DFT results

Nb2CGe MAX phase (#194) by DFT-PBEsol => unit cell volume (Z = 2) 112.2 Å³
Ni3CoY2Ge4 (#115) by PET-OMat-S (machine-learned potential) => unit cell volume 159.9 Å³, number of atoms in the cell 10
Ag3As (#221) by PET-OMAD-S (machine-learned potential) => unit-cell volume 68.03 Å³, number of atoms in the cell 4
Ga2Si2O7 (C2/c) by DFT-HSE06 => cell volume V (Z = 4) 489.3 Å³
Li2TeCl6 (P-31c) by vdW-DF3-opt1 => unit cell volume 406.8 Å³, number of formula units Z 2
Ir2TiO7 (#12) by r2SCAN+rVV10 => unit cell volume 434.4 Å³, number of atoms in the cell 40, volume per atom 10.86 Å³
beta-FeB (Pnma) by DFT-HSE06 (remark: doubtful) => unit cell volume 70.83 Å³, number of atoms in the cell 8
Pb2AuPt (#51) by PET-OMAD-S (machine-learned potential) => conventional cell volume (8 atoms) 183.8 Å³
Sc2AgAsSe2 (#119) by MS0 => cell volume 337.4 Å³, number of atoms in the cell 12, volume per atom 28.12 Å³
Tl2SeO3 (#5) by r2SCAN+rVV10 => unit cell volume 478.1 Å³, number of formula units Z 4
BaB2Se4 (#66) by r2SCAN+rVV10 => conventional cell volume 681.0 Å³, number of atoms in the cell 28
Ga12NiU4 (#229) by DFT-r2SCAN => volume of the conventional unit cell (Z = 2) 627.6 Å³
GeSiO4 (#20) by DFT-PBEsol => volume of the conventional unit cell 349.2 Å³, number of formula units Z 4
Zn2NCl (P3m1) by PBE+D3(BJ) => unit cell volume 66.38 Å³, number of atoms in the cell 4
Ge3C (#115) by PET-OMAD-S (machine-learned potential) => unit cell volume 133.8 Å³, number of atoms in the cell 8
InBNSb (R3m) by DFT-PBE => unit-cell volume (hexagonal axes) 213.7 Å³, number of formula units Z 3
Al4Ga4PNSb6 (#121) by PET-OMAD-S (machine-learned potential) => cell volume V 793.4 Å³, number of atoms in the cell 32
ordered W0.5Mo0.5 (#65) by EAM (force field) => cell volume (4 atoms) 63.38 Å³
Ba5B29O4 (#5) by DFT-r2SCAN => volume of the conventional unit cell 1636 Å³, number of atoms in the cell 152, volume per atom 10.76 Å³
ilmenite-type MgSiO3 by SevenNet-l3i5+D3(BJ) (machine-learned potential) => unit cell volume (hexagonal axes) 265.8 Å³, number of atoms in the cell 30
cubic diamond (C) by LCBOP (force field) => unit cell volume (8 atoms) 45.32 Å³
Hf2ZrNb2N5 (Immm) by PET-OMAD-S (machine-learned potential) => conventional cell volume 222.1 Å³, number of atoms in the cell 20, volume per atom 11.11 Å³
CaSrF4 (#123) by DFT-PBE => unit cell volume 92.32 Å³, number of formula units Z 1
Hg2CdTe3 (#156) by DFT-PBE => cell volume V 220.2 Å³, number of atoms in the cell 6
Li2SiO3 (#20) by DFT-r2SCAN => volume of the unit cell 232.6 Å³, number of formula units Z 4, volume per atom 9.690 Å³
gray As (R-3m) by PBE+D3(BJ) => cell volume (hexagonal axes) 125.5 Å³, number of atoms in the cell 6
Mg2Sc (#63) by r2SCAN+D3(BJ) => volume of the unit cell 268.8 Å³, number of atoms in the cell 12
ordered Ga0.2Al0.8N (#82) by PBEsol+D3(BJ) => unit cell volume (20 atoms) 210.9 Å³
Ni3Fe3Sb2As (#174) by SevenNet-0 (machine-learned potential) (remark: not the ground state) => unit cell volume 131.7 Å³, number of atoms in the cell 9
Sc15Zn8YO32 (#166) by DFT-HSE06 => cell volume V (hexagonal axes) 2021 Å³, number of atoms in the cell 168, volume per atom 12.03 Å³
ZrTiPt2Si2 (P-4m2) by rSCAN => unit-cell volume (6 atoms) 107.5 Å³
V2TaK3O9 (#123) by DFT-PBEsol => unit-cell volume (Z = 1) 173.2 Å³